First-principles data

Within r2SCAN+rVV10, yttrium chromium niobium oxide (YCrNbO<sub>7</sub>) [P2/c, monoclinic] is found to have a net magnetic moment of 0.00 μB per formula unit.
NaFe2AgF7 [Imma] was studied in PBE+U (remark: another spin order may be lower), where its magnetic moment equals 9.00 μB per formula unit.